Calculated properties

Q: What does DFT-r2SCAN give for the 99Ru Mössbauer resonance in RuRhSr2O8 in P1?
A: The isomer shift against Ru metal (Ru) is 0.53 mm/s, the quadrupole coupling (Ru) is 0.57 mm/s, the field gradient Vzz (Ru) is 7.37 ×10²¹ V/m² and the field gradient's asymmetry (Ru) is 0.13.

Task: estimate the DFT-r2SCAN result for the 99Ru Mössbauer spectrum of Sm3Ru2Ge4 in C2/m.
Answer: isomer shift against Ru metal (Ru) -0.40 mm/s, quadrupole coupling (Ru) 0.33 mm/s, field gradient Vzz (Ru) 4.24 ×10²¹ V/m² and field gradient's asymmetry (Ru) 0.15

Task: estimate the DFT-r2SCAN result for the 99Ru Mössbauer resonance in RuAgO4F in C2/m.
Answer: isomer shift against Ru metal (Ru) 0.84 mm/s, quadrupole coupling (Ru) -0.38 mm/s, field gradient Vzz (Ru) -4.89 ×10²¹ V/m² and field gradient's asymmetry (Ru) 0.02

Q: What does DFT-r2SCAN give for the 99Ru Mössbauer resonance in AlGaRu4Fe2 in P4/mmm?
A: The isomer shift against Ru metal (Ru) is -0.34 mm/s.

Q: What does DFT-r2SCAN give for the 99Ru Mössbauer resonance in RuV3Zr2 in R-3m?
A: The isomer shift against Ru metal (Ru) is 0.34 mm/s, the quadrupole coupling (Ru) is 0.44 mm/s, the field gradient Vzz (Ru) is 5.64 ×10²¹ V/m² and the field gradient's asymmetry (Ru) is 0.03.

Q: What does r2SCAN+rVV10 give for the 99Ru Mössbauer resonance in Ru2Rb3Br9 in P6_3/mmc?
A: The isomer shift against Ru metal (Ru) is -0.65 mm/s, the quadrupole coupling (Ru) is 1.29 mm/s, the field gradient Vzz (Ru) is 16.6 ×10²¹ V/m² and the field gradient's asymmetry (Ru) is 0.00.

Q: What does DFT-r2SCAN give for the 99Ru Mössbauer resonance in Al3RhRu2Sc3 in P-62m?
A: The isomer shift against Ru metal (Ru) is 0.14 mm/s, the quadrupole coupling (Ru) is 0.53 mm/s, the field gradient Vzz (Ru) is 6.82 ×10²¹ V/m² and the field gradient's asymmetry (Ru) is 0.00.

Q: What does DFT-r2SCAN give for the 99Ru Mössbauer spectrum of VRuRhGe in I-4m2?
A: The isomer shift against Ru metal (Ru) is -0.36 mm/s, the quadrupole coupling (Ru) is 0.23 mm/s, the field gradient Vzz (Ru) is 3.03 ×10²¹ V/m² and the field gradient's asymmetry (Ru) is 0.98.